Computed values

compound  space group  system  theory  remark  result  expt.
full-Heusler Co2MnAl  -  -  DFT-r2SCAN  -  largest site-resolved magnetic moment 2.86 Bohr magnetons; volume magnetization μ0M 1.06 T; absolute spin polarisation at the Fermi level 37 %; energy advantage of parallel spin alignment over the best alternative arrangement 40 meV per magnetic atom  saturation magnetisation 0.988 T (bulk)
Li3RuRh  #160  -  DFT-r2SCAN  -  density 5.33 g/cm3; E_coh per atom 3.28 eV per atom; Fermi-level density of states 0.56 per eV per atom  -
B3 aluminum antimonide  -  +1.5% strain applied along the [110] axis  revPBE+D3  -  strain energy 1.698 meV/atom; uniaxial tensile stress (negative in compression) 1.190 GPa  -
YIn3N4  #221  -  DFT-HSE06  doubtful: the step to a band edge, which was taken from another method's bands, may not hold here  calculated direct band gap 0.710 eV  -
potassium hexachloromanganate(IV)  #225  -  r2SCAN+U+rVV10 fit to orders, mean field  -  mean-field Néel temperature T_N from energy mapping 9 K  -
zinc metaphosphate  #9  -  HSEsol  -  calculated VBM–CBM gap 6.79 eV  -
CsIr2P2  #139  -  DFT-r2SCAN  -  density 8.55 g/cm3; E_coh per atom 5.11 eV per atom; Fermi-level density of states 0.22 per eV per atom  -
CaAl2Se4  #40  -  r2SCAN+rVV10  -  formation energy per atom -1.39 eV per atom  -
HT-Li3InBr6  -  -  HSEsol  -  formation energy per atom -1.38 eV per atom  -
bcc lithium  -  +1.6% biaxial strain in (001), no Poisson relaxation  DFT-PBEsol  -  basal-plane ρλ 9.617 10⁻¹⁶ Ω m²; ρλ along the c-axis 9.623 10⁻¹⁶ Ω m²; strain energy 0.856 meV/atom; average in-plane stress (σxx + σyy)/2 (tensile > 0) 0.401 GPa  -
Cs6NaSbTe  P-6  -  DFT-PBE  -  density 3.20 g/cm3; E_coh per atom 1.66 eV per atom  -
BeFeNi2  #123  -  DFT-PBEsol  -  net magnetic moment μ 0.78 μ_B/atom  -